First-principles data

crystal & space group & theory & remark & result \\
\hline
EuCuAs & P6$_{3}$/mmc, hexagonal & r²SCAN & - & upper limit of the phonon spectrum 235 cm⁻¹; phonon band center 128 cm⁻¹; Debye temperature from the mean lattice vibrational frequency 245 K; maximum phonon gap width Δω$_{max}$ 22 cm⁻¹; E$_{ZPE}$ 23.8 meV atom⁻¹; gravimetric heat capacity at constant volume (298 K) 0.248 kJ/(kg K) \\
PuHSe & P-6m2, hexagonal & r²SCAN & - & 6d orbital population per Pu atom (occupied states) 2.2; 5f orbital population per Pu atom (occupied states) 5.3; occupied Pu 5f band center relative to the Fermi level -1.00 eV; 1s orbital population per H atom (occupied states) 1.0; occupied H 1s band center relative to the Fermi level -3.71 eV; 4p orbital population per Se atom (occupied states) 4.3 \\
KTbGeS$_{4}$ & P2$_{1}$, monoclinic & r2SCAN+rVV10 & without LO-TO splitting & highest optical phonon frequency at Γ 426 cm⁻¹ \\
LaMgON & Pca21 & r²SCAN & - & maximum polar-mode LO frequency ω$_{LO}$ 658 cm⁻¹ \\